film of aluminum(111) on lead(II) oxide (100) / r2SCAN+rVV10 (remark: this method failed a lab check: work of separation) / interfacial work of separation: 0.429 J/m^2
film of indium bismuthide (001) on calcium selenide (100) / r2SCAN+rVV10 (remark: this method failed a lab check: work of separation) / interfacial work of separation: 0.29 J/m^2
film of niobium-germanium(100) on zirconium trialuminide (001) / r2SCAN+rVV10 / interfacial work of separation: 3.43 J/m^2 / smallest cross-interface atomic separation: 2.43 Å / contact potential difference (CPD): -0.580 eV
film of tungsten carbide (10-10) on nickel monoaluminide (110) / r2SCAN+rVV10 / interfacial work of separation: 3.85 J/m^2 / smallest cross-interface atomic separation: 1.87 Å / contact potential difference (CPD): 0.511 eV
film of IrGe(001) on calcium molybdate (001) / r2SCAN+rVV10 (remark: this method failed a lab check: work of separation) / interfacial work of separation: 0.55 J/m^2
film of palladium ditelluride (0001) on hexagonal carbon(0001) / r2SCAN+rVV10 / interfacial work of separation: 0.315 J/m^2 / smallest cross-interface atomic separation: 3.62 Å / contact potential difference (CPD): 0.579 eV
film of fcc cobalt(111) on Sb2Te(0001) / r2SCAN+rVV10 / interfacial work of separation: 1.62 J/m^2 / smallest cross-interface atomic separation: 2.63 Å / contact potential difference (CPD): 0.82 eV
film of calcium(111) on strontium(0001) / r2SCAN+rVV10 / interfacial work of separation: 0.942 J/m^2 / smallest cross-interface atomic separation: 3.64 Å / contact potential difference (CPD): 0.446 eV
film of hexagonal carbon(0001) on CaZnF4(101) / r2SCAN+rVV10 (remark: this method failed a lab check: work of separation) / interfacial work of separation: 0.257 J/m^2
film of niobium pentoxide (100) on sodium phosphide (0001) / r2SCAN+rVV10 / interfacial work of separation: 0.783 J/m^2 / smallest cross-interface atomic separation: 2.32 Å / interface dipole: 1.78 eV
film of argon(110) on copper indium diselenide (101) / r2SCAN+rVV10 / interfacial work of separation: 0.135 J/m^2 / smallest cross-interface atomic separation: 3.40 Å / interface dipole: -0.212 eV
film of dititanium oxide (0001) on tantalum nitride (11-20) [P-6m2] / r2SCAN+rVV10 / interfacial work of separation: 4.96 J/m^2 / smallest cross-interface atomic separation: 2.25 Å / contact potential difference (CPD): 0.07 eV
Bi(0001) on Sr-ended SrVO3(001) (cubic perovskite structure) / r2SCAN+rVV10 / interfacial work of separation: 0.55 J/m^2 / adhesion energy Wad (capped at twice the metal's surface energy): 0.55 J/m^2 / contact angle θ: 39 degrees
Cmcm TiSi2(001) on I-42d AgAlSe2(110) / r2SCAN+rVV10 (remark: this method failed a lab check: work of separation) / interfacial work of separation: 0.88 J/m^2
Pm-3m SrTl(111) on Fm-3m BaF2(111) / r2SCAN+rVV10 (remark: this method failed a lab check: work of separation) / interfacial work of separation: 0.541 J/m^2
film of Co2FeAl(110) on scandium digermanide (010) / r2SCAN+rVV10 / interfacial work of separation: 3.51 J/m^2 / smallest cross-interface atomic separation: 2.38 Å / contact potential difference (CPD): -0.26 eV